KTi6O12 in C2/m | r2SCAN meta-GGA | volume: 12.3 Å³/atom